First-principles data

Q: What does r²SCAN give for the (0001) surface plane of CoSn-type InNi (outermost layer half a plane of In, subsurface Ni$_3$In)?
A: The surface formation energy is 1.4 J/m^2.

Task: estimate the r²SCAN result for Ca3In2NpN6 (C2/m).
Answer: conduction-band density-of-states effective mass 4.0 m0, electron effective density of states (Nc) at 300 K 2e+20 cm⁻³, energy offset of the next same-spin conduction band 0.01 eV, hole effective mass m$_h$* 6.2 m0, valence-band density-of-states effective mass 11 m0 and effective DOS N$_v$ (T = 300 K) 8.9e+20 cm⁻³